DFT results

At the r2SCAN+U level, CaMo2O4 (Pnma) shows a hole effective mass along the a axis of 9.1 m0, a mh* (∥ b) of 20 m0 and an effective mass of holes in the c direction of 34 m0. According to r2SCAN+rVV10, RbAg2SbSe4 (I-42m) has a hole effective mass mh* in the (001) plane of 0.41 m0 and an effective mass of holes in the c direction of 0.87 m0. According to r2SCAN+rVV10, C26H32N2 (P-1) has a hole effective mass at 4° from the c axis of 4.3 m0 and a hole mass mh at 4 degrees from [1−10] of 10 m0. At the r2SCAN meta-GGA level, hafnia (P2_12_12) shows a mh* (∥ b) of 1.8 m0, a hole effective mass along the a axis of 2.3 m0 and an effective mass of holes in the c direction of 4.9 m0.